Al4 As2 Bi1 N1 (space group I-4, #82) | DFT-PBEsol | lowest optical phonon at the zone centre (negative if imaginary): 79.50 cm⁻¹
Ag1 Mg4 Pt3 (space group R-3m, #166) | DFT-r2SCAN | bulk modulus: 114 GPa
Li2Ca2US6 (space group C2/m) | DFT-r2SCAN | field gradient Vzz (Li): -0.097 ×10²¹ V/m² | field gradient's asymmetry (Li): 0.44 | quadrupole coupling size (Li): 0.094 MHz | highest NQR line (Li): 0.049 MHz | field gradient Vzz (Ca): 1.02 ×10²¹ V/m² | field gradient's asymmetry (Ca): 0.26
Ge1 Zr2 (10-10) (space group P-62m, #189), 6.4 Å slab | DFT-PBEsol | work function: 3.85 eV